rev-vdW-DF2 run on Al2B5N4Sb3 in R3m, #160 finished: unit cell volume (hexagonal axes, 42 atoms) = 527.9 Å³
r2SCAN run on aluminium finished: volume of the unit cell (4 atoms) = 63.87 Å³
MACE-MPA-0 (machine-learned potential) run on ZnPbSSe in R3m, #160 finished: cell volume V (hexagonal axes, Z = 3) = 351.0 Å³, volume per atom = 29.25 Å³
GFN1-xTB (tight binding) run on ordered GaP0.8As0.2 in I-4m2, #119 finished: cell volume (20 atoms) = 455.4 Å³
LDA run on TiHfPbSrO6 in I-4, #82 finished: unit-cell volume (Z = 2) = 248.3 Å³
PBEsol+D3(BJ) run on lunar caustic in R-3c, #167 finished: cell volume (hexagonal axes, 30 atoms) = 372.6 Å³
vdW-DF2 run on CuAsN2 in I-42d, #122 finished: unit-cell volume (16 atoms) = 201.6 Å³
PET-MAD-S 1.6 (machine-learned potential) run on chalcopyrite AgGaS2 in I-42d finished: unit-cell volume = 344.7 Å³, number of formula units Z = 4
SevenNet-0 (machine-learned potential) run on W in P6/mmm finished: unit cell volume = 48.91 Å³, number of atoms in the cell = 3
PBEsol run on 8H-SiC in P63mc finished: unit cell volume (Z = 8) = 165.4 Å³
PBEsol run on Cu3Ag2Se4 in P-43m, #215 finished: cell volume V = 189.2 Å³, number of formula units Z = 1
r2SCAN+D4 run on orthorhombic lanthanum indium oxide in Pnma, #62 finished: unit cell volume = 279.6 Å³, number of formula units Z = 4, volume per atom = 13.98 Å³
r2SCAN run on CsCl-type MgRh finished: unit-cell volume (2 atoms) = 29.46 Å³
PBEsol run on NaNO3 in Pmmn finished: unit cell volume = 118.2 Å³, number of formula units Z = 2
PBEsol run on Sn3Mg3S2Se4 in P-3m1, #164 finished: cell volume V = 267.3 Å³, number of formula units Z = 1
MACE-MPA-0 (machine-learned potential) run on BiAu4In4Sb3 in P-43m, #215 finished: unit cell volume (Z = 1) = 319.5 Å³